Simulation summary

| Crystal | Symmetry | Method | Result |
|---|---|---|---|
| NbSTe | P-3m1 | rev-vdW-DF2 | unit cell volume 140.1 Å³; number of atoms in the cell 6 |
| MoZrC2 | P3m1 | DFT-r2SCAN | unit cell volume (8 atoms) 106.1 Å³; volume per atom 13.26 Å³ |
| Sc₂SiSb | Cmcm | DFT-r2SCAN | cell volume (16 atoms) 347.2 Å³ |
| Sr₂Rh₂GeSi | P4mm | DFT-r2SCAN | volume of the unit cell 150.9 Å³; number of formula units Z 1; volume per atom 25.15 Å³ |